Simulation summary

Ga₄CdAs₄Se (space group R3m) by DFT (r2SCAN) (remark: without LO-TO splitting) → top zone-centre optical mode 272 cm-1
Al₂ZnSeS₃ (space group P1) by DFT (r2SCAN) (remark: signs depend on the cell's orientation) → 31 component of the linear electro-optic tensor r 0.20 pm/V, 42 component of the linear electro-optic tensor r 0.15 pm/V, 13 component of the linear electro-optic tensor r -0.13 pm/V, 43 component of the linear electro-optic tensor r 0.12 pm/V, 33 component of the linear electro-optic tensor r 0.11 pm/V, 23 component of the linear electro-optic tensor r 0.08 pm/V